At the DFT-r2SCAN level, Mg$_{2}$Rh$_{4}$InGe [#123] shows a plasma frequency of 4.39 eV, a rms Fermi velocity of 7.11 ×10⁵ m/s, a resistivity times mean free path of 21.9 ×10⁻¹⁶ Ω m², a lowest plasma frequency of 4.13 eV, a highest plasma frequency of 4.52 eV and a resistivity times mean free path along best axis of 20.7 ×10⁻¹⁶ Ω m².